* Pt(111)–SrHfO3(001) (orthorhombic perovskite type) interface: r2SCAN+rVV10 with HSE06 band edges n-type Schottky barrier height 3.00 eV
* HfCu5Al4 [P4/mmm, No. 123]: LDA (VWN) DOS near E_F (about ±0.2 eV) 0.365 states/eV per atom